compound & symmetry & method & result \\
\hline
MnLiAs & #129 & PBEsol & unit cell volume (6 atoms) 100.7 Å³ \\
Te & Pm-3m & PBEsol & unit cell volume 31.19 Å³; number of atoms in the cell 1 \\